[hybrid DFT (HSE06)] stannite Cu2CdSnSe4 (I-42m): unit cell volume (16 atoms) = 397.8 Å³, volume per atom = 24.86 Å³